Simulation summary

digallium trisulfide [Cm] was studied in r²SCAN and r²SCAN+rVV10 (remark: signs depend on the cell's orientation), where its lattice contribution to the linear electro-optic coefficient r62 equals -0.56 pm/V, its lattice contribution to the linear electro-optic coefficient r42 equals -1.03 pm/V, its lattice contribution to the linear electro-optic coefficient r31 equals 0.33 pm/V, its lattice contribution to the linear electro-optic coefficient r53 equals 0.22 pm/V, its lattice contribution to the linear electro-optic coefficient r13 equals -0.44 pm/V and its lattice contribution to the linear electro-optic coefficient r33 equals -0.24 pm/V.

Within Stillinger-Weber (force field), ZnHgSe2 [Cm] is found to have a θ_D from the mean sound velocity of 204.4 K.

Within r2SCAN, non-crystalline Cu51La49 (remark: a learned potential made the glass) is found to have a material density of 6.872 g/cc and a ΔE_f of -0.076 eV/atom.

Within r²SCAN+rVV10, C24H16O4 [C2] is found to have a calculated E_g^dir of 2.52 eV.

Sr2Rh12Si7 [P-6] was studied in r2SCAN, where its shear modulus equals 77.0 GPa, its modulus of elasticity equals 203 GPa, its Poisson's ratio σ equals 0.32, its D_calc equals 8.43 g/cc, its bulk modulus under hydrostatic loading equals 184 GPa and its elastic anisotropy index Aᵁ equals 0.46.

Within r2SCAN, a (011)-oriented Rb2TaF7 surface [Pmmn] is found to have a specific surface energy of 0.18 J/m2.

Ti2Pt2GeSi [R3m] was studied in PET-OMAD-S (machine-learned potential), where its formation energy per atom equals -0.94 eV/atom.

Within r2SCAN, TaW [Cmmm] is found to have a mean E_vac for a set of vacancies of 3.94 eV.

Within HSE06, Y4InSe2S [I4/mmm] is found to have a transverse elastic wave velocity in the polycrystal of 2.832 km s⁻¹ and a θ_D from the mean sound velocity of 321.5 K.

Within r²SCAN with spin–orbit coupling, electrons in Fe2VAl [Fm-3m] (remark: The undoped crystal's own electrons and holes change the coefficient by 10 μV/K or more up to 10¹⁹ per cm³ at 300 K, up to 10²⁰ at 600 K and up to 10²⁰ at 900 K, and the second set's often at heavier doping and lower temperature too. Those values hang on the gap, and on giving electrons and holes the same relaxation time) is found to have a max. power factor/τ (T = 300 K) of 7.6 ×10¹⁰ W/(m K² s), a max. power factor/τ (T = 600 K) of 20 ×10¹⁰ W/(m K² s) and a max. power factor/τ (T = 900 K) of 35 ×10¹⁰ W/(m K² s).

LiCu3HfSe4 [P-43m] was studied in r2SCAN, where its energy above hull (E_hull) equals 23 meV atom⁻¹, its cohesive energy (E_coh) equals 4.13 eV/atom, its D_calc equals 5.90 g/cc and its formation enthalpy with spin-orbit coupling equals -0.824 eV/atom.

Cs2Pa2USe6 [C2/m] was studied in r²SCAN+rVV10, where its formation energy per atom equals -1.61 eV/atom.

Within HSE06, HoSbO4 [P21/c] (remark: 4f levels left out) is found to have a calculated E_g^dir of 4.41 eV, a calculated electronic band gap E_g with SOC included of 4.31 eV and a calculated lowest direct bandgap including spin-orbit interaction of 4.41 eV.

Holes in In4GeSb2Te [I-42m] was studied in r²SCAN with spin–orbit coupling (remark: The undoped crystal's own electrons and holes change the coefficient by 10 μV/K or more up to 10¹⁹ per cm³ at 300 K, up to 10¹⁹ at 600 K and up to 10¹⁹ at 900 K, and the second set's often at heavier doping and lower temperature too. Those values, of which some even have their sign reversed, hang on the gap, and on giving electrons and holes the same relaxation time. r2SCAN usually makes a gap too narrow. HSE06 gives these bands a gap of 0.22 eV), where its max. power factor/τ (T = 300 K) equals 4.4 ×10¹⁰ W/(m K² s), its max. power factor/τ (T = 600 K) equals 17 ×10¹⁰ W/(m K² s) and its max. power factor/τ (T = 900 K) equals 35 ×10¹⁰ W/(m K² s).

Hf4FeCu3 [Pmmm] was studied in WC, where its N(E) within ~0.2 eV of E_F equals 0.959 states/eV per atom.

Within HSE06 with spin–orbit coupling, hole transport in KSnAs [P63mc] is found to have a S (300 K, doping 1e+18 cm⁻³) of 427 μV K⁻¹, a S (300 K, doping 1e+19 cm⁻³) of 238 μV K⁻¹ and a S (300 K, doping 1e+20 cm⁻³) of 89 μV K⁻¹.

Within r2SCAN, NaCaRhH6 [F-43m] is found to have a maximum hydrogen nuclear quadrupole resonance (NQR) frequency of 0.055 MHz.

Within r²SCAN+rVV10, GaZr4Se8 [R-3m] is found to have a minimum Zr–Se interatomic distance of 2.69 angstrom and a minimum Ga–Se interatomic distance of 2.82 angstrom.

Mg on Ba's site in CaAl2Si2-type BaMg2As2 [P-3m1] (in the growth that favours it most) was studied in r²SCAN+rVV10 with HSE06 band edges, where its formation energy with the Fermi level at midgap equals 0.77 eV.

Within r2SCAN, Pt5AgP [P4/mmm] is found to have a real permittivity ε′ at 633 nm of -11 and an optical dielectric constant (imaginary part, 633 nm) of 25.

Nd2Co2SiC [Immm] was studied in r2SCAN, where its unscreened Drude ħω_p equals 1.81 eV, its energy of the lowest-lying plasmon equals 14.76 eV, its solar absorptivity of the opaque material equals 48 %, its light transmittance τ_v of a 10 nm layer equals 30 % and its average imaginary part of the interband relative permittivity (800–2500 nm) equals 36.

Y2CuGe4O12 [P-1] was studied in r²SCAN and HSE06, where its highest polar LO phonon frequency equals 908 1/cm.

Within HSE06, N on O's site in amorphous SrTiO3 (mean over sites) (remark: this method missed its lab check; a learned potential made the glass; often inside a band) is found to have a 0 → +1 charge transition level above the valence band top, atoms fixed in the relaxed structure of charge state 0 of 0.10 eV and an E_C − E_t, vertical transition 0 → +1 of 4.71 eV.

Cs3DyEr2Se6 [C2/m] was studied in r²SCAN+rVV10, where its hole mass along the a-axis equals 0.54 m₀, its hole effective mass along b equals 0.54 m₀ and its hole effective mass perpendicular to the ab plane equals 4.1 m₀.